* LaPt2CdIn in I-4m2, element: La: PBEsol, harmonic, at constant volume harmonic Cv(298 K) from PBEsol 122.0 J/(mol K)